Computed values

Within PBEsol+DMFT at 600 K with a fixed double counting, the Co-Zn compound Co₂Zn₃ (P4₁32) (double counting: fixed, bands: pbesol, kelvin: 600) is found to have a magnetic ions' share of the states at the poorer edge of the gap by DMFT, taken as 0 if there is no gap or a wide band sets it of 0.00 % and an electronic heat capacity coefficient by DMFT of 31.0 mJ/(mol K²).
ordered Ta₀.₅Nb₀.₅Mn₂ (P3̄m1) was studied in r2SCAN, where its energy above hull equals 0.0 meV/atom, its cohesive energy equals 4.63 eV/atom, its states at Fermi level equals 0.75 per eV per atom, its unenhanced Sommerfeld coefficient equals 5.31 mJ/(mol K²), its density equals 9.44 g/cm³ and its formation energy with spin-orbit coupling equals -0.078 eV/atom.